First-principles data

The (100) surface of cubic BaZrO3 in Pm-3m was studied in r²SCAN, where its surface energy equals 1.18 J/m^2.
Within r2SCAN+rVV10, the (11$\bar{1}$) surface plane of monoclinic SnPrNaSe$_{3}$ in C2, monoclinic is found to have a surface energy of 0.54 J/m^2.
The (010) surface of orthorhombic Cu2GeSe3 in Imm2 (11.7 Å film) was studied in PET-MAD-S 1.6 (machine-learned potential), where its surface energy equals 0.30 J/m^2.
The (100) surface plane of orthorhombic SnZrO$_{4}$ in Cmmm, orthorhombic was studied in r²SCAN, where its surface energy equals 1.15 J/m^2.